r2SCAN gives Zr2CrIn2S6 [No. 12] an electron band mass of 1.20 mₑ.

r2SCAN gives Pb2HoAl3O8 [Pn-3m] an electron band mass of 0.75 mₑ.

r2SCAN gives C6H14S5 [No. 5] (under 3 GPa pressure) an electron band mass of 1.04 mₑ.

r²SCAN+U predicts that CsSrCrF6 [Imma] has an electron band mass of 2.40 mₑ.

r²SCAN-L predicts that SnSiO3 [No. 148] has an electron band mass of 0.90 mₑ.

r²SCAN+U gives CaNiTi2O6 [C2/c] an electron band mass of 11.00 mₑ.

r²SCAN+rVV10 predicts that TiLiRbSe3 [No. 15] has an electron band mass of 1.20 mₑ.

r2SCAN predicts that InHg2LiSe2S2 [No. 81] (superlattice, 2/2 stacking) has an electron band mass of 0.14 mₑ.

rVV10 gives SnAt2 [No. 12] an electron band mass of 0.17 mₑ.

r²SCAN+rVV10 predicts that RbSb3Se5 [No. 62] has an electron band mass of 0.35 mₑ.

HSE06 predicts that In2CH2 [No. 164] has an electron band mass of 0.19 mₑ.

r²SCAN+rVV10 gives CsCuCl2F [Fmmm] an electron band mass of 0.86 mₑ.

r²SCAN+rVV10 gives BiAuCaSr [No. 216] an electron band mass of 0.15 mₑ.

r²SCAN+rVV10 gives CaYAgTeSe2 [Cmcm] an electron band mass of 0.78 mₑ.

r²SCAN+rVV10 predicts that PbRb2I2F2 [No. 139] has an electron band mass of 0.82 mₑ.

r²SCAN+rVV10 gives ZnAgCaCl5 [No. 15] an electron band mass of 0.46 mₑ.